| compound | space group | theory | 300 K effective density of valence-band states N_V [per cm³] | spacing between the uppermost valence band and the next one of like spin [eV] | absolute energy difference between the majority- and minority-spin VBMs [eV] |
|---|---|---|---|---|---|
| BaLa3Ni2O8 | Amm2, orthorhombic | r²SCAN+U | 6.7e+19 | 0.09 | 0.64 |